Computed values

r²SCAN gives orthorhombic Mg₂CdSe₃ (magnesium cadmium selenide) (Cmc2₁) a mean Mg–neighbor distance (4 nearest neighbors) of 2.573 Å.

r²SCAN gives TiAs2O7 (P21/c) a formation energy of -1.9 eV atom⁻¹.

r²SCAN gives rhombohedral NdZr₃F₁₅ (neodymium zirconium fluoride) (R3m) a density of 4.33 g/cm3 and a formation energy with respect to competing phases of 12 meV/atom.

r²SCAN predicts that triclinic AgPd(CO₃)₂ (P1̄) has a silver electric field gradient (Vzz) of -5.76 ×10²¹ V/m², an EFG asymmetry (Ag) of 0.34, a carbon electric field gradient (Vzz) of 2.63 ×10²¹ V/m² and an EFG asymmetry (C) of 0.26.

r2SCAN+rVV10 predicts that a-InAsTeSe (atomic ratio In:As:Te:Se = 6:10:76:8) (remark: a learned potential made the glass) has a density of 5.64 g/cm3.

HSE06 gives O vacancy in HfSiO4 (I41/amd) an emission FWHM at 300 K for electron capture in charge state +1 of 0.80 eV.

r2SCAN+rVV10 predicts that orthorhombic CsSnPS₄ (Pnma) has a phosphorus electric field gradient (Vzz) of -1.47 ×10²¹ V/m² and an EFG asymmetry (P) of 0.90.

r²SCAN predicts that orthorhombic KNaSnF₆ (potassium sodium tin fluoride) (Pna2₁) has a potassium electric field gradient (Vzz) of -0.99 ×10²¹ V/m², an EFG asymmetry (K) of 0.90, a magnitude of e²qQ/h at the K site of 1.45 MHz, a highest K NQR frequency of 0.814 MHz, a sodium electric field gradient (Vzz) of 0.29 ×10²¹ V/m² and an EFG asymmetry (Na) of 0.37.